Task: estimate the r2SCAN result for monoclinic CuBeGaSe$_{3}$ (Cm, No. 8).
Answer: shear modulus 38.2 GPa, E 97.4 GPa, Poisson's ratio ν 0.28, ρ$_{calc}$ 5.20 g/cm3, hydrostatic bulk modulus 72.4 GPa and elastic anisotropy (universal index) 0.62

Task: estimate the r2SCAN+rVV10 result for monoclinic C$_{14}$H$_{16}$CdN$_{2}$O$_{6}$S (C2/c, No. 15).
Answer: formation energy relative to the convex hull 149 meV per atom, atomization energy per atom 4.84 eV/atom and ρ$_{calc}$ 2.10 g/cm3

Q: What does r2SCAN give for tetragonal Mg$_{4}$RhCu (P4/mmm, No. 123)?
A: The σ$_{abs}$/V for a small spherical nanoparticle in water at λ = 400–700 nm is 18 μm²/μm³ and the σ$_{abs}$/V for a small spherical nanoparticle in water at λ = 700–1350 nm is 4.7 μm²/μm³.

Q: What does r2SCAN+rVV10 give for Cd8Te7Se (F-43m)?
A: The Cd-projected mean phonon frequency is 95 1/cm, the Te-projected mean phonon frequency is 108 1/cm and the Se-projected mean phonon frequency is 138 1/cm.

Q: What does r2SCAN give for monoclinic SrMg$_{11}$Cu (C2/m, No. 12)?
A: The resistivity–mean free path product along the worst axis is 16.7 ×10⁻¹⁶ Ω m².

Q: What does BLYP give for MgHfIrZn (F-43m)?
A: The DOS within ~0.2 eV of E$_{F}$ is 0.575 states/eV per atom and the average Fermi velocity is 4.881 10⁵ m/s.

Q: What does r2SCAN give for Al2W3N6 (P6322)?
A: The bulk modulus K is 300 GPa.

Q: What does r2SCAN+rVV10 give for TiNb2 (P-3m1) (no spin)?
A: The mean atomic volume is 17.6 A^3/atom.

Task: estimate the HSE06 result for MgBeTe2 (I-42d).
Answer: ε$_{∞}$ 5.94, real part of the refractive index 2.44, double refraction 0.016, sub-gap reflectivity R 0.175 and electronic polarisability 16.3 Å³ per formula unit

Task: estimate the r2SCAN result for orthorhombic Ta$_{3}$Nb$_{2}$Ru (Imma, No. 74).
Answer: DOS(E$_{F}$) 0.77 per eV per atom

Q: What does r2SCAN give for YNi4Pt (Cmmm)?
A: The color coordinate L* is 82, the a* coordinate in CIELAB color space is 1, the yellowness (b*) is 2 and the C*$_{ab}$ is 2.

Q: What does r2SCAN give for monoclinic LiCu$_{3}$Ti$_{2}$O$_{6}$(100) surface (C2/m, No. 12)?
A: The surface IP is 5.25 eV.

Q: What does r2SCAN give for hexagonal ScAuZn$_{4}$ (P6/mmm, No. 191)?
A: The DOS(E$_{F}$) is 0.26 per eV per atom.

Q: What does r2SCAN give for orthorhombic InGaAs$_{2}$ (Pna2$_{1}$, No. 33)?
A: The ΔH$_{f}$ is -0.40 eV/atom.

Task: estimate the r2SCAN result for TaNbPt2Pd8 (C2/m) (remark: without LO-TO splitting).
Answer: highest-frequency Γ mode without LO–TO splitting 213 1/cm

Q: What does r2SCAN give for orthorhombic ZnGeAsP (I2$_{1}$2$_{1}$2$_{1}$, No. 24)?
A: The ΔH$_{f}$ is -0.25 eV/atom.